Calculated properties

r2SCAN+rVV10 predicts that SnPdSe₂ in #74 has a magnetic moment of 0.00 μB per formula unit.
HSE06 hybrid DFT gives Zn₄TeSe₃ in #160 a magnetic moment of 0.00 μB per formula unit.
r2SCAN+rVV10 predicts that NbCrBa₂O₆ in #225 (remark: not the ground state) has a magnetic moment of 3.0 μB per formula unit.
DFT (PBEsol) gives CoRh₄Ru₃ in #38 a magnetic moment of 0.00 μB per formula unit.
r2SCAN meta-GGA predicts that In₅Sr₄Ba in #123 has a magnetic moment of 0.00 μB per formula unit.
HSE06 hybrid DFT gives ScAgTe₂ in #156 a magnetic moment of 0.00 μB per formula unit.
r2SCAN meta-GGA gives BiYb₂ in #194 a magnetic moment of 0.00 μB per formula unit.
r2SCAN+rVV10 predicts that Ag₅RbTe₃ in #123 has a magnetic moment of 0.00 μB per formula unit.